Calculated properties

Formula & Symmetry & Functional & Volume of the unit cell (Z = 2) [Å³] \\
\hline
LaCdAsO & P4/nmm & HSE06 hybrid DFT & 166.2 \\